Calculated properties

TiHfC<sub>2</sub> (I4<sub>1</sub>/amd); PET-OMAD-S (machine-learned potential); conventional cell volume 178.3 Å³; number of atoms in the cell 16
Ga<sub>2</sub>Ni<sub>2</sub>Ca (I4/mmm); r2SCAN; conventional cell volume (Z = 2) 165.5 Å³; volume per atom 16.55 Å³
Cs3KAu4 (P4/mmm); r2SCAN+rVV10; unit cell volume 277.4 Å³; number of formula units Z 1
V<sub>5</sub>Ti (Cmmm); PBEsol; cell volume (12 atoms) 162.1 Å³
CaSmHf3N5 (R3m); r2SCAN; volume of the unit cell (hexagonal axes) 386.4 Å³; number of atoms in the cell 30
AlGaSb<sub>2</sub> (P3m1); PET-MAD-S 1.6 (machine-learned potential); unit cell volume 116.9 Å³; number of atoms in the cell 4; volume per atom 29.24 Å³
cristobalite-type boron arsenate; r2SCAN; volume of the conventional unit cell (12 atoms) 137.0 Å³
Mg2AsCl (P4/mmm); vdW-DF2; unit cell volume 89.85 Å³; number of atoms in the cell 4; volume per atom 22.46 Å³
Zn<sub>3</sub>HgSTe<sub>3</sub> (P3m1); MACE-MPA-0 (machine-learned potential); unit cell volume 233.3 Å³; number of formula units Z 1; volume per atom 29.17 Å³
L10 GaTi; MACE-MPA-0 (machine-learned potential); unit cell volume 31.42 Å³; number of atoms in the cell 2
Zn<sub>3</sub>Ni<sub>2</sub>CoZr<sub>3</sub> (P-62m); BEEF-vdW; volume of the conventional unit cell 142.9 Å³; number of atoms in the cell 9
alpha-chromium metal; PBE+D3; unit-cell volume (2 atoms) 22.72 Å³
BaSrZr2O6 (Imm2); r2SCAN; cell volume 288.0 Å³; number of formula units Z 2
Cr<sub>2</sub>Cs<sub>2</sub>Cl<sub>3</sub>F<sub>3</sub> (Cc); r2SCAN+U+rVV10; volume of the unit cell (40 atoms) 977.6 Å³
Po3As2 (R-3m); r2SCAN+D3(BJ); volume of the unit cell (hexagonal axes, 15 atoms) 445.2 Å³
Sc2YN3 (P21/m); PET-OMAD-S (machine-learned potential); unit cell volume (Z = 2) 146.3 Å³